When FePt3Zn [C2/c, monoclinic] is calculated with r2SCAN with spin–orbit coupling, the magnetic anisotropy constant is 1.97 MJ/m³, the magnetic anisotropy energy is 0.89 meV per magnetic atom, the magnetic anisotropy field is 7.8 T, the magnetic hardness parameter is 2.48, the bound on the energy product is 80 kJ/m³ and the spin magnetisation is 0.64 T.
When Mg2HgZnSe4 [I-42m, tetragonal] (T/K = 300) is calculated with r2SCAN+rVV10, the cubic forces at classical thermal displacements percent of harmonic is 23, the four phonon percent of heat carrying phonons scattering is 28 and the tunnelling percent of conductivity is 4.
We ran r2SCAN+rVV10 on BaBAsS4 [Pnma] and found that its hole mass (along c) is 1.2 m_e, its hole mass (along b) is 2.2 m_e and its hole mass (along a) is 4.7 m_e.
When rhombohedral Th2Fe7 [R-3m, rhombohedral] is calculated with r²SCAN, the mean Bader charge (Th) is 1.26 e and the mean Bader charge (Fe) is -0.36 e.
We ran MS-PBEl on VSn2Se6 [C2/m] (+1% uniaxial strain along [010]) and found that its density of states within about 0.2 eV of the Fermi level is 0.291 states/eV per atom, its spin polarisation near the Fermi level is 66.48 % and its largest spin moment on one atom is 1.470 μB.
We ran r²SCAN on La2Y2Mg [C2/m, monoclinic] and found that its absorption of a small sphere in water (400 to 700 nm) is 18 μm²/μm³ and its absorption of a small sphere in water (700 to 1350 nm) is 4.3 μm²/μm³.
We ran PET-MAD-S 1.6 (machine-learned potential) on Ba2SrNa [P4mm] and found that its lowest optical phonon at the zone centre (negative if imaginary) is 42.81 cm⁻¹.
When Cu2MgSnS4 [I-42m] is calculated with r²SCAN, the isochoric specific heat at 298 K is 0.454 J/(g K).
We ran r2SCAN with spin–orbit coupling on holes in CdZnTe2 [Cm, monoclinic] and found that its Seebeck coefficient at 300 K (doping 1e+18 per cm³) is 439 μV/K, its Seebeck coefficient at 300 K (doping 1e+19 per cm³) is 254 μV/K, its Seebeck coefficient at 300 K (doping 1e+20 per cm³) is 106 μV/K and its Seebeck coefficient at 300 K (doping 1e+21 per cm³) is 31 μV/K.
When NiPdB [P2_1/m, monoclinic] is calculated with r²SCAN, the mean Bader basin volume (Ni) is 9.9 Å³, the mean Bader basin volume (Pd) is 15.3 Å³ and the mean Bader basin volume (B) is 6.3 Å³.
When Hf2TiNbO [P4/mmm] is calculated with r²SCAN, the plasma frequency is 4.35 eV, the rms Fermi velocity is 4.03 ×10⁵ m/s, the resistivity times mean free path is 11.4 ×10⁻¹⁶ Ω m², the lowest plasma frequency is 4.32 eV, the highest plasma frequency is 4.37 eV and the resistivity times mean free path along best axis is 11.1 ×10⁻¹⁶ Ω m².
We ran r2SCAN+U+rVV10 shifted to the HSE06 gap on YCrI6 [C2, monoclinic] and found that its calculated onset above band gap is 0.24 eV, its onset of direct absorption at 10 per μm is 2.27 eV, its direct absorption at 589 nm is 0.00 per μm and its efficiency of an ideal solar cell 0.5 μm thick by direct absorption is 17.5 %.